{"compound": "spinel ZnCr2S4", "space_group": "Fd-3m", "system": "at 300 K", "method": "DFT-r2SCAN", "median mean free path of heat carriers [nm]": 210, "median heat-carrier speed [km/s]": 3.3, "median heat-carrier lifetime [ps]": 49}
{"compound": "TiGe2O6", "space_group": "C2/c", "method": "DFT-r2SCAN", "effective electron mass at 3° to the c direction [m₀]": 2.9, "b-axis electron effective mass [m₀]": 3.1, "me* (3° from a*) [m₀]": 3.4}
{"compound": "Li2VOF4", "space_group": "Cc", "method": "DFT-HSE06", "calculated Eg [eV]": 3.72}
{"compound": "Sr₄PtAu₃", "space_group": "Pmm2", "method": "DFT-r2SCAN", "dip position in the reflection spectrum [nm]": 440, "reflectance R(λ_dip) [%]": 37}